{"compound": "RbTlNiBr6", "space_group": "P312", "method": "r2SCAN+U+rVV10", "average Bader charge of Rb [e]": 0.86, "average Bader charge of Tl [e]": 1.17, "average Bader charge of Ni [e]": 1.04, "average Bader charge of Br [e]": -0.51}
{"compound": "BaAg2GeSe2S2", "space_group": "No. 5", "method": "r2SCAN+rVV10 and r2SCAN", "remark": "signs depend on the cell's orientation", "piezoelectric strain constant d34 [pC/N]": 1.2, "piezoelectric strain constant d36 [pC/N]": 12.8}
{"compound": "tristrontium tungstate", "space_group": "No. 148", "system": "nitrogen substitutional on oxygen (N_O), 18f site, fractional coordinates 0.03, 0.17, 0.9", "method": "r2SCAN with HSE06 band edges", "remark": "further charges may be stable", "photoluminescence linewidth at 300 K for recombination of a conduction-band electron with the defect in charge state 0 [eV]": 0.71}
{"compound": "Ca3Rh2Ge4", "space_group": "No. 12", "method": "r2SCAN", "color coordinate L*": 75, "CIE 1976 a* coordinate": -1, "CIE 1976 b* coordinate": 3, "metric chroma C*ab": 3}